DFT results

r²SCAN+rVV10 gives CsAlTe$_2$ [I$\bar{4}$2d, No. 122] a net magnetic moment of 0.00 μB per formula unit.
DFT (PBEsol) gives CdCuO$_2$ [I$\bar{4}$2d, No. 122] (remark: another spin order may be lower) a total spin moment per formula unit of 0.90 μB.